Calculated properties

formula; space group; method; result
Sr₂AgAu₃Zn₄; P4̄m2, #115; r2SCAN; cell volume (Z = 1) 212.9 Å³
MgCN₂; R3̄m, #166; vdW-DF2; "unit-cell volume (hexagonal axes) 135.6 Å³; number of atoms in the cell 12; volume per atom 11.30 Å³"